[r2SCAN+rVV10] RbRhIrSb2 (I-4m2): bare conduction-electron plasma energy Ep = 3.15 eV, minimum principal-axis bare plasma energy ħω_p,min = 1.87 eV, energy of the lowest plasmon mode = 11.90 eV, αs (opaque sample) = 59 %, visible light transmission (VLT) through a 10 nm film = 28 %, hyperbolic window width = 0.00 eV
[r²SCAN] CeNi3In6 (Pmmn, orthorhombic): number of 5s electrons per indium atom in filled states = 1.1, In 5s-band center vs. EF (occupied states) = -5.73 eV, number of 5p electrons per indium atom in filled states = 2.1, In 5p-band center vs. EF (occupied states) = -3.26 eV
[r2SCAN + spin-orbit coupling] C11H11NO4S (P-1, triclinic): VB spin splitting = 0.00 meV, valence-band spin-splitting coefficient α = 0.00 eV Å, CB spin splitting = 0.00 meV, k-linear conduction-band spin-splitting coefficient = 0.00 eV Å
[r²SCAN] ZnPuF6 (Fm-3m, cubic): conduction-band density-of-states effective mass = 14 m_e, conduction-band effective DOS at 300 K = 1.3e+21 per cm³, energy of the next same-spin conduction band above the lowest conduction band = 0.00 eV, DOS effective mass m*_DOS (holes) = 38 m_e, valence-band effective DOS at 300 K = 5.9e+21 per cm³, energy separation to the next valence band of the same spin = 0.24 eV